DFT results

Formula, Symmetry, Theory, Remark, Magnetic moment [μB/formula unit]
Ca₂AgSi, C2/m, r2SCAN meta-GGA, -, 0.00
NaAlF4, Cmcm, r2SCAN meta-GGA, -, 0.00
Na₂PtH₃, Immm, DFT (PBEsol), -, 0.00
MgTe₂, Pnnm, HSEsol, -, 0.00
CaSiF6, Fm-3m, r2SCAN meta-GGA, -, 0.00
Zr₃Ru₃SiP₂, P-62m, r2SCAN meta-GGA, -, 0.00
Cu2CdSnTe3Se, Cm, r2SCAN meta-GGA, -, 0.00
monoclinic CrCl₃, -, DFT-LDA, in its own antiferromagnetic order, 0.00